When C1 Ge1 O4 [P4/nbm] is calculated with GGA-PBE, the cell volume (12 atoms) is 97.18 Å³.
When C7 Hf8 [Fm-3m] is calculated with r2SCAN meta-GGA, the unit-cell volume (60 atoms) is 796.8 Å³.